Computed values

Lu2TaNbO8 [#3], +2.4% biaxial strain in the (010) plane by DFT-r2SCAN → hole effective mass mh* harmonically averaged over directions 1.674 m0
BN [F-43m], +2% biaxial strain in the (111) plane by RPBE → hole effective mass mh* harmonically averaged over directions 0.571 m0
InGaAlP3 [C2221] by PW91 → hole effective mass mh* harmonically averaged over directions 0.246 m0
MgMnF4 [#65] by LDA (VWN) (remark: doubtful) → hole effective mass mh* harmonically averaged over directions 3.728 m0
InAlSb2 [#160], +1.5% biaxial strain in the (0001) plane, other dimensions held by DFT-PBEsol (remark: doubtful: the gap is so narrow that the bands may be inverted) → hole effective mass mh* harmonically averaged over directions 0.049 m0
chalcopyrite-type LiPN2, +2% uniaxial strain along [100] by DFT-PBEsol (remark: doubtful) → hole effective mass mh* harmonically averaged over directions 1.163 m0
beta-silicon carbide, +3% biaxial strain in the (110) plane by SCAN → hole effective mass mh* harmonically averaged over directions 0.476 m0, energy difference ΔE with respect to the unstrained lattice 31.34 meV per atom, average in-plane stress (tensile positive) 15.92 GPa [experiment: unstrained SiC (3C, F-43m): hole mass = 0.45 m_e]
GaB3P4 [P-43m] by DFT-PBE → hole effective mass mh* harmonically averaged over directions 0.245 m0
Zn3STe2 [#119] by GLLB-SC → hole effective mass mh* harmonically averaged over directions 0.260 m0
ZnSiN2 (zinc silicon nitride) [#166], +1.6% biaxial strain in the (0001) plane, other dimensions held by DFT-PBE → hole effective mass mh* harmonically averaged over directions 0.688 m0, energy difference ΔE with respect to the unstrained lattice 8.293 meV per atom, average in-plane stress (tensile positive) 9.328 GPa
zinc blende cadmium telluride by PBE+SOC → hole effective mass mh* harmonically averaged over directions 0.101 m0 [experiment: hole mass = 0.63 m_e]
cubic boron phosphide by MS2 → hole effective mass mh* harmonically averaged over directions 0.309 m0
ZnHgS2 [P3m1] by DFT-PBE → hole effective mass mh* harmonically averaged over directions 0.229 m0
tetragonal calcium titanate [#140], -1% uniaxial strain along [110] by DFT-PBE (remark: doubtful) → hole effective mass mh* harmonically averaged over directions 1.973 m0
CdPbSe2 [#115] by revPBE → hole effective mass mh* harmonically averaged over directions 0.719 m0